Calculated properties

Rb2Ti2O5 [C2/m]; DFT (r2SCAN); cell volume (Z = 2): 298.8 Å³
tetragonal AlIrTiCa [P4/nmm, No. 129]; LAK; cell volume (8 atoms): 142.3 Å³
monoclinic Rb5H3Cl2 [C2/m, No. 12]; DFT (r2SCAN); cell volume (Z = 2): 616.3 Å³; volume per atom: 30.82 Å³
rhombohedral La2NF [R-3m, No. 166]; r2SCAN+rVV10; cell volume (hexagonal axes): 216.4 Å³; number of atoms in the cell: 12
SrNi2F6 [R32]; DFT (r2SCAN); cell volume (hexagonal axes, Z = 3): 359.4 Å³; volume per atom: 13.31 Å³
GdCo6Si6 [P6/mmm]; PBE+U; cell volume (13 atoms): 162.4 Å³
BaCuZnF7 [P21/c]; r2SCAN+U; cell volume: 513.6 Å³; number of formula units Z: 4
tetragonal Pt2SrS3 [P41212, No. 92]; DFT (r2SCAN); cell volume (24 atoms): 554.6 Å³; volume per atom: 23.11 Å³
monoclinic Pb2Si3C3 [Pm, No. 6]; DFT (PBEsol); cell volume: 127.4 Å³; number of atoms in the cell: 8
trigonal cesium antimony bromide [P-3m1, No. 164]; HSEsol; cell volume (14 atoms): 519.7 Å³
cubic InNi2Mn [Fm-3m, No. 225]; DFT (PBE); cell volume: 222.6 Å³; number of atoms in the cell: 16
trigonal InGaAsN [P3m1, No. 156]; DFT-LDA; cell volume (12 atoms): 222.4 Å³; volume per atom: 18.54 Å³